[a learned potential, harmonic, at constant volume, without any electrons' part, on a structure that the potential relaxed and DFT didn't] In4 S2 Se3 (C2/m, no. 12), element: In: lattice specific heat C_v at 298 K (harmonic phonons, ML potential) = 215.1 J/(mol K)
[PET-MAD, harmonic, at constant volume, on a structure that the potential relaxed and DFT didn't] Au2 Hf1 Pt1 Sr1 (P21/m, no. 11): lattice specific heat C_v at 298 K (harmonic phonons, ML potential) = 122.5 J/(mol K)
[PET-OMat, harmonic, at constant volume, on a structure that the potential relaxed and DFT didn't] Co1 Ni1 O4 Y1 (P21/m, no. 11): lattice specific heat C_v at 298 K (harmonic phonons, ML potential) = 135.8 J/(mol K)
[a learned potential, harmonic, at constant volume, without any electrons' part, on a structure that the potential relaxed and DFT didn't] Cu1 Ga1 Ti6 (P4/mmm, no. 123): lattice specific heat C_v at 298 K (harmonic phonons, ML potential) = 185.6 J/(mol K)
[a learned potential, harmonic, at constant volume, without any electrons' part, on a structure that the potential relaxed and DFT didn't] BaY2O4 (Pnma): lattice specific heat C_v at 298 K (harmonic phonons, ML potential) = 146.3 J/(mol K)
[a learned potential, harmonic, at constant volume, without any electrons' part, on a structure that the potential relaxed and DFT didn't] Co3 Dy1 Si2 (Imma, no. 74): lattice specific heat C_v at 298 K (harmonic phonons, ML potential) = 130.8 J/(mol K)
[PET-MAD, harmonic, at constant volume, on a structure that the potential relaxed and DFT didn't] Cu1 In1 Te4 Zr1 (P3m1, no. 156): lattice specific heat C_v at 298 K (harmonic phonons, ML potential) = 169.4 J/(mol K)
[a learned potential, harmonic, at constant volume, on a structure that the potential relaxed and DFT didn't] Ge4 Mo8 Sc9 Si12 V3 (Pm, no. 6), element: Ge: lattice specific heat C_v at 298 K (harmonic phonons, ML potential) = 781 J/(mol K)